First-principles data

compound  symmetry  functional  V/N [Å³ per atom]
tetragonal La₂AsSb  P4/mmm  TM  31.6